Simulation summary

When Pb2BiInS5 [Cmc21, No. 36] (on the lattice of Ba2BiInS5) is calculated with GAM, the calculated bandgap is 1.6 eV.
When BiP2O6F [P42/mcm, No. 132] is calculated with r2SCAN+rVV10, the calculated bandgap is 4.5 eV.
When the HfPo(0 0 1) surface [Fm-3m, No. 225] (5.9 Å film) is calculated with HSE06, the calculated bandgap is 0.0 eV.
When 4H-ZnS [P63mc, No. 186] (-0.5% biaxial strain in the (11-20) plane) is calculated with v2-sregTM, the calculated bandgap is 2.4 eV. Experiment gives unstrained ZnS (4H, P63mc) a band gap of 3.85 eV.